Simulation summary

formula & space group & theory & ΔH$_{f}$ [eV atom⁻¹] \\
\hline
TiFePd$_{2}$ & I4/mmm & PBEsol & -0.4 \\